gadolinium titanium germanide Gd2Ti3Ge4 in Pnma / r2SCAN / number of electrons in occupied 5d states per Gd atom 2.3 / barycentre of the filled part of the Gd 5d band referenced to the Fermi energy -2.48 eV / number of electrons in occupied 4f states per Gd atom 7.0 / barycentre of the filled part of the Gd 4f band referenced to the Fermi energy -4.98 eV / number of electrons in occupied 3d states per Ti atom 2.9 / barycentre of the filled part of the Ti 3d band referenced to the Fermi energy -1.55 eV
BaPd3Sn intermetallic in Imma / r2SCAN / number of electrons in occupied 5p states per Ba atom 6.0 / barycentre of the filled part of the Ba 5p band referenced to the Fermi energy -13.68 eV / number of electrons in occupied 4d states per Pd atom 9.5 / barycentre of the filled part of the Pd 4d band referenced to the Fermi energy -2.79 eV / number of electrons in occupied 5s states per Sn atom 1.4 / barycentre of the filled part of the Sn 5s band referenced to the Fermi energy -7.95 eV
Ba8Ga7 intermetallic in P213 / r2SCAN / number of electrons in occupied 5p states per Ba atom 6.0 / occupied Ba 5p band center relative to the valence band maximum -14.29 eV / number of electrons in occupied 4s states per Ga atom 1.4 / occupied Ga 4s band center relative to the valence band maximum -5.47 eV / number of electrons in occupied 4p states per Ga atom 2.8 / occupied Ga 4p band center relative to the valence band maximum -1.58 eV
MnFe2 intermetallic in I4/mmm / r2SCAN / number of electrons in occupied 3d states per Mn atom 5.7 / barycentre of the filled part of the Mn 3d band referenced to the Fermi energy -2.62 eV / number of electrons in occupied 3d states per Fe atom 6.8 / barycentre of the filled part of the Fe 3d band referenced to the Fermi energy -2.55 eV
barium strontium plutonium oxide BaSrPuO6 in P312 / r2SCAN / number of electrons in occupied 2p states per O atom 4.7 / occupied O 2p band center relative to the valence band maximum -1.82 eV
yttrium chromium oxide Y6CrO12 in R-3 / r2SCAN / number of electrons in occupied 4d states per Y atom 1.2 / occupied Y 4d band center relative to the valence band maximum -2.24 eV / number of electrons in occupied 3d states per Cr atom 3.9 / occupied Cr 3d band center relative to the valence band maximum -4.03 eV / number of electrons in occupied 2p states per O atom 4.9 / occupied O 2p band center relative to the valence band maximum -1.77 eV
YCuGa intermetallic in C2/m / r2SCAN / number of electrons in occupied 4d states per Y atom 2.1 / barycentre of the filled part of the Y 4d band referenced to the Fermi energy -2.21 eV / number of electrons in occupied 3d states per Cu atom 9.7 / barycentre of the filled part of the Cu 3d band referenced to the Fermi energy -3.15 eV / number of electrons in occupied 4s states per Ga atom 1.2 / barycentre of the filled part of the Ga 4s band referenced to the Fermi energy -6.55 eV
YOsPO in P4/nmm / r2SCAN / number of electrons in occupied 4d states per Y atom 1.4 / barycentre of the filled part of the Y 4d band referenced to the Fermi energy -4.51 eV / number of electrons in occupied 5d states per Os atom 7.2 / barycentre of the filled part of the Os 5d band referenced to the Fermi energy -3.09 eV / number of electrons in occupied 3p states per P atom 3.4 / barycentre of the filled part of the P 3p band referenced to the Fermi energy -4.78 eV
francium tin arsenide FrSnAs in P63mc / r²SCAN+rVV10 / number of electrons in occupied 5s states per Sn atom 1.6 / occupied Sn 5s band center relative to the valence band maximum -6.74 eV / number of electrons in occupied 5p states per Sn atom 2.4 / occupied Sn 5p band center relative to the valence band maximum -2.88 eV / number of electrons in occupied 4s states per As atom 1.7 / occupied As 4s band center relative to the valence band maximum -10.73 eV
Li3Sr2C6O6N6F in P63/m / r2SCAN / number of electrons in occupied 2p states per F atom 5.8 / occupied F 2p band center relative to the valence band maximum -3.30 eV
indium aluminum oxide InAlO3 in R-3 / r2SCAN / number of electrons in occupied 2p states per O atom 5.0 / occupied O 2p band center relative to the valence band maximum -2.08 eV
RbBiMgTe3 in P21/m / r²SCAN+rVV10 / number of electrons in occupied 4p states per Rb atom 6.0 / occupied Rb 4p band center relative to the valence band maximum -10.95 eV / number of electrons in occupied 6s states per Bi atom 2.0 / occupied Bi 6s band center relative to the valence band maximum -10.22 eV / number of electrons in occupied 6p states per Bi atom 2.5 / number of electrons in occupied 5s states per Te atom 1.9